DFT results

crystal  symmetry  system  functional  offset of the empty surface band minimum below the bulk CBM [eV]  average surface stress (f_xx + f_yy)/2 (positive in tension) [N/m]
PdP₂  C2/c, no. 15  (001) facet, top layer half a plane of Pd, then P  r²SCAN  0.40  1.0
Li₂CoSnS₄  Pc, no. 7  (010) facet, top layer S, then LiCoS  r²SCAN  0.23  0.2
Rb₃CrF₇  P4/mbm, no. 127  (100) facet, top layer Rb, then F  r²SCAN+U  0.10  0.2